Co2VGa (space group Fm-3m)
functional: RPBE
spin moment of Co: 0.98 μB
spin moment of V: 0.14 μB